Computed values

paraguanajuatite (Bi₂Se₃) was studied in HSE06 + spin-orbit coupling, where its intrinsic carrier concentration at 300 K equals 1.4e+17 cm^-3, its intrinsic carrier concentration at 600 K equals 1.9e+18 cm^-3 and its intrinsic carrier concentration at 900 K equals 8.3e+18 cm^-3.